## NbZrO4 (C2/m, monoclinic), (001) facet, 6.4 Å film
r²SCAN results
average nearest-neighbor distance ⟨dNN⟩: 1.954 Å
separation of the film's two opposite outermost atomic planes: 4.702 Å
smallest interatomic separation: 1.880 Å

## PbTlRbBr6 (P312, trigonal)
r2SCAN+rVV10 results
ΔE(VB1–VB2): 0.51 eV

## SnZr2 (P4/nmm, tetragonal)
r2SCAN+D3(BJ)-ATM+SOC results
V/N: 23 Å^3/atom

## Zn6Cu5Pt (Cmmm, orthorhombic)
r²SCAN results
total DOS at the Fermi energy calculated with SOC: 0.27 per eV per atom
cohesive energy Ec including the spin-orbit interaction: 2.97 eV atom⁻¹

## HfPd6Zn (P4/mmm), -0.75% biaxial strain in the (001) plane
SevenNet-0 (machine-learned potential) results
energy relative to the unstrained structure: 0.801 meV/atom
average in-plane stress (σxx + σyy)/2 (tensile > 0): -1.100 GPa

## Al3Ba (Pmma, orthorhombic)
r²SCAN results
CIE 1976 lightness: 83
CIELAB a* (+ red, − green): -1
yellowness (b*): -1
C* value in CIELAB color space: 1

## CsYbInSe3 (Cmcm)
r2SCAN+rVV10 results
Yb 5d contribution to N(EF) in states per eV per Yb atom: 0.022
Yb 4f contribution to N(EF) in states per eV per Yb atom: 2.81
In 5s contribution to N(EF) in states per eV per In atom: 0.13
In 5p contribution to N(EF) in states per eV per In atom: 0.042
Se 4p contribution to N(EF) in states per eV per Se atom: 0.050

## AlZn2PdLa (Imm2, orthorhombic)
r²SCAN results
volume-specific absorption cross-section σ_abs/V of a small sphere in H₂O (400–700 nm): 25 μm²/μm³
volume-specific absorption cross-section σ_abs/V of a small sphere in H₂O (700–1350 nm): 4.4 μm²/μm³

## GaNbRh2 (I4/mmm, tetragonal), (112) facet
the study of adsorption in HSE06 (starting from r2SCAN's structures) results
DFT-HSE06 adsorption energy of atomic hydrogen: -0.66 eV
DFT-HSE06 adsorption energy of atomic sulfur: -1.892 eV
difference in adsorption energies (H minus S) at the HSE06 level: 1.23 eV

## Ir3Ni13 (Amm2, orthorhombic)
r²SCAN results
first-neighbor distance r(Ni–Ni): 2.46 Å
minimum Ni–Ir interatomic distance: 2.48 Å

## Cr2Sr2KF11 (I4/mmm, tetragonal)
r2SCAN+U results
magnetic moment: 0.0 Bohr magnetons per atom

## AuLiSr2O4 (P4/mmm, tetragonal)
LDA results
V/N: 13 Å^3/atom